Computed values

Calculations on Ag₅Cu₃ (space group No. 12) with DFT (r2SCAN) yield a conventional cell volume of 242.2 Å³ and a number of formula units Z of 2.

Calculations on TiSnS₂Se₂ (space group No. 1) with rVV10 (remark: doubtful: it relaxed to a cell whose proportions differ from the given one's by over 8%) yield a conventional cell volume of 143.2 Å³, a number of formula units Z of 1 and a volume per atom of 23.86 Å³.

With DFT (LDA), we obtain for zinc-blende SiGe (space group No. 216) a conventional cell volume of 164.7 Å³, a number of atoms in the cell of 8 and a volume per atom of 20.59 Å³.

Calculations on SnGe2SiO8 (space group P2/m) with vdW-DF3-opt2 yield a conventional cell volume of 117.9 Å³ and a number of atoms in the cell of 12.

With rev-vdW-DF2, we obtain for PtZnO₂ (space group No. 129) a conventional cell volume (Z = 2) of 99.01 Å³.

With DFT (r2SCAN), we obtain for NbP (space group No. 109) a conventional cell volume of 127.8 Å³, a number of atoms in the cell of 8 and a volume per atom of 15.97 Å³.

With DFT (r2SCAN), we obtain for NiIr₅ (space group No. 65) a conventional cell volume of 164.8 Å³ and a number of atoms in the cell of 12.

With DFT (r2SCAN), we obtain for NaTcO₃ (space group No. 62) a conventional cell volume of 219.4 Å³ and a number of formula units Z of 4.

Calculations on Cd2Zn2Hg2S5Te (space group P1) with hybrid DFT (HSE06) yield a conventional cell volume of 301.2 Å³ and a number of formula units Z of 1.

With DFT (r2SCAN), we obtain for MnRhCuGa (space group No. 216) a conventional cell volume of 214.9 Å³, a number of atoms in the cell of 16 and a volume per atom of 13.43 Å³.

With DFT (r2SCAN), we obtain for NaTaW2N4 (space group P63/mmc) a conventional cell volume (16 atoms) of 169.6 Å³ and a volume per atom of 10.60 Å³.

With DFT (r2SCAN), we obtain for L12 NbRu₃ a conventional cell volume (4 atoms) of 58.04 Å³ and a volume per atom of 14.51 Å³.